Calculated properties

Calculations on Nb2Ti4Cu3 (P-3m1) with DFT-PBEsol yield a unit cell volume of 133.4 Å³ and a number of formula units Z of 1.
Calculations on RbCl$_3$ (#223) with DFT (r2SCAN) yield a cell volume V (8 atoms) of 201.1 Å³ and a volume per atom of 25.14 Å³.
With DFT (r2SCAN), we obtain for PuNi$_3$ (#166) a volume of the conventional unit cell (hexagonal axes) of 505.4 Å³, a number of formula units Z of 9 and a volume per atom of 14.04 Å³.
With r²SCAN+rVV10, we obtain for Pb$_2$Sc$_7$N$_6$ (#187) a volume of the conventional unit cell of 424.2 Å³ and a number of formula units Z of 2.